DFT results

Q: What does r2SCAN+rVV10 shifted to the HSE06 gap give for rhombohedral CaPuCl6 (R-3, #148)?
A: The ordinary index no at 589 nm (E ⊥ c) is 1.85 and the c-axis refractive index at 589 nm is 1.91.